Compound & Symmetry & Theory & Calculated band gap by G0W0 [eV] \\
\hline
Ca₄Ta₂O₉ & P3̄c1, trigonal & G0W0@r2SCAN & 7.05 \\